DFT results

KScSSe (R3m) by SevenNet-l3i5 (machine-learned potential) -> cell volume V (hexagonal axes, Z = 3) 296.4 Å³